{"compound": "SrNi4Sn6", "space_group": "I-42m", "method": "r²SCAN", "colour CIELAB (L*)": 79, "colour CIELAB (a*)": -1, "colour CIELAB (b*)": 0.00, "colour CIELAB (C*)": 1}
{"compound": "Sr2IrO3", "space_group": "Immm", "method": "r²SCAN", "colour CIELAB (L*)": 71, "colour CIELAB (a*)": -6, "colour CIELAB (b*)": 24, "colour CIELAB (C*)": 25}
{"compound": "Mg3Pd", "space_group": "Pmmn", "method": "r²SCAN", "colour CIELAB (L*)": 87, "colour CIELAB (a*)": -2, "colour CIELAB (b*)": 5, "colour CIELAB (C*)": 5}